DFT results

| Crystal | Symmetry | Case | Functional | Lattice thermal conductivity (a) [W/(m K)] | Lattice thermal conductivity (b) [W/(m K)] | Lattice thermal conductivity (c) [W/(m K)] |
|---|---|---|---|---|---|---|
| PrOBr | P4/nmm | at 300 K | r2SCAN+rVV10 | 7.8 | 7.8 | 2.1 |